DFT results

With DFT (PBE), we obtain for TbDyO$_{2}$Cl$_{2}$ in Pmma (remark: 4f moments left out) a magnetic moment of 0.0 μB per atom.
Calculations on HgRh$_{2}$S$_{4}$ in Fd$\bar{3}$m with HSE06 hybrid DFT yield a calculated least direct gap of 1.82 eV and a calculated band gap with spin-orbit coupling of 1.70 eV.